Calculated properties

Crystal & Symmetry & Case & Functional & Remark & Result \\
\hline
FeRhCu & I4mm, tetragonal & - & r2SCAN & - & d$_{NN}$(Fe–Cu) 2.53 Å; d$_{NN}$(Fe–Rh) 2.55 Å \\
AgBi2S3F & P21/m & (010) surface, 5.9 Å film & PBEsol & - & surface ionization potential (IP) 5.00 eV \\
LaNiAl$_{4}$ & Cmcm, orthorhombic & - & r2SCAN & - & reflectance at 450 nm 57 %; reflectance at 550 nm 57 %; reflectance at 633 nm 58 %; reflectance at 650 nm 58 % \\
CrRh$_{5}$Pd$_{2}$ & I4/mmm, tetragonal & - & r2SCAN & - & wavelength of the dip in R(λ) 470 nm; reflectivity at the dip wavelength 72 % \\
Al$_{6}$Si$_{5}$ & R$\bar{3}$c, rhombohedral & at 5 GPa & r2SCAN & - & volume 18.2 Å³ per atom \\
BaCuSn$_{3}$ & I4mm, tetragonal & -1% biaxial strain in the (100) plane & r2SCAN & - & c 10.90 Å; density 6.928 g/cm³; mean nearest-neighbour distance 2.852 Å; shortest Ba–neighbor distance in the first coordination shell 3.634 Å; first-shell Ba bond distance (max.) 3.863 Å; strain component in the direction normal to (100) 1.180 % \\
La2Rh2Au & Cmmm & - & PBEsol+SOC & - & a-axis resistivity at 300 K 46 uOhm cm; electrical resistivity along the b axis at 300 K 94 uOhm cm; c-axis resistivity at 300 K 64 uOhm cm \\
MgPSe$_{3}$/MoSeS van der Waals heterostructure & - & - & r2SCAN+rVV10 with HSE06 band edges & this method failed a lab check: barrier for holes & VBO (MoSeS − MgPSe$_{3}$) 0.316 eV \\
HfTiNi$_{2}$W$_{2}$ & Imm2, orthorhombic & - & PBEsol & doubtful: the cell and its end members may not have kept one structure & alloy formation enthalpy from the F$\bar{4}$3m parent compounds HfTiNi$_{4}$ and HfTiW$_{4}$ 148.4 meV/atom \\
SrMg$_{5}$Al$_{2}$(1 2 1) surface & Immm, orthorhombic & - & r2SCAN & - & specific surface energy 0.75 J/m^2 \\
YSiO$_{2}$N & Cmcm, orthorhombic & - & r2SCAN & - & band-gap shift per unit pressure 15.5 meV/GPa; computed bandgap volume deformation potential α$_{V}$ -2.02 eV; computed V(∂E$_{g}$^dir/∂V) -2.02 eV; bulk modulus of elasticity 131 GPa \\
Tb$_{3}$O$_{2}$(SeO$_{3}$)$_{2}$Cl & Pnma, orthorhombic & - & r2SCAN shifted to the HSE06 gap & 4f levels left out & direct absorption edge (α = 1 μm⁻¹) 5.79 eV; computed offset of the absorption onset above the band gap 0.17 eV; direct absorption edge (α = 10 μm⁻¹) 5.86 eV; α$_{dir}$(589 nm) 0.00 per μm; ideal solar cell efficiency for a 0.5 μm thick absorber with direct absorption only 0.0 % \\
BiTe$_{4}$I & P3m1, trigonal & - & r2SCAN & - & computed energy band gap 0.77 eV \\
BaSrAg$_{2}$S$_{2}$F$_{2}$ & P4mm, tetragonal & free holes & r2SCAN+SOC & - & S (600 K, doping 1e+18 cm⁻³) 702 uV/K; S (600 K, doping 1e+19 cm⁻³) 503 uV/K; S (600 K, doping 1e+20 cm⁻³) 305 uV/K; S (600 K, doping 1e+21 cm⁻³) 112 uV/K \\
Hg$_{2}$Ge$_{2}$AsP$_{3}$ & C2, monoclinic & electrons in the conduction band & HSE06+SOC & - & maximum PF/τ at 900 K with a Seebeck coefficient of at least 100 μV/K in magnitude 4.1 ×10¹⁰ W/(m K² s) \\
Ti$_{3}$Ru$_{2}$Rh & P4/mmm, tetragonal & - & r2SCAN & - & density of electronic states at ε$_{F}$ 0.52 per eV per atom \\
CaPbCrCl$_{6}$ & Cc, monoclinic & - & r2SCAN+U+rVV10 & - & energy above the hull (EAH) 43 meV/atom; density 3.51 g/cm³; spin-orbit-corrected formation energy per atom -1.746 eV/atom \\
MnSbSe2Br & Pnma & (001) surface, 12.7 Å film & HISS & not the ground state & surface ionization potential (IP) 5.79 eV \\
monoclinic Nb$_{12}$WO$_{33}$ & - & - & r2SCAN & - & volume 13.9 Å³ per atom \\
Pd$_{3}$Zn & I4/mmm, tetragonal & - & r2SCAN & - & volume 14.5 Å³ per atom \\
ordered Sn$_{0.25}$Si$_{0.125}$Ge$_{0.625}$ & Cm, monoclinic & +3% biaxial strain in the (001) plane & vdW-DF2 & - & elastic strain energy 11.24 meV/atom; mean in-plane normal stress in the tension-positive convention 2.109 GPa \\
ScCoBi & F$\bar{4}$3m, cubic & - & r2SCAN & - & Sc 3d contribution to N(E$_{F}$) in states per eV per Sc atom 0.66; Co 3d contribution to N(E$_{F}$) in states per eV per Co atom 1.42; Bi 6s contribution to N(E$_{F}$) in states per eV per Bi atom 0.011; Bi 6p contribution to N(E$_{F}$) in states per eV per Bi atom 0.27 \\
Mg$_{14}$ZnSb & Amm2, orthorhombic & - & r2SCAN & - & spectral width of the indefinite-permittivity range 0.00 eV; absorptive part ε$_{2}$ of the interband dielectric function averaged from 800 to 2500 nm 89 \\
Ba$_{3}$SiO$_{5}$ & I4/mcm, tetragonal & - & r2SCAN, of the electrons alone, at long wavelengths & - & index of refraction (n) 1.885; birefringence δ 0.011 \\